First-principles data

## HfIr7 (space group Fm-3m)
MACE-MPA-0 (machine-learned potential) results
lowest q = 0 optical phonon frequency ν_opt (minus sign if imaginary): 73.11 1/cm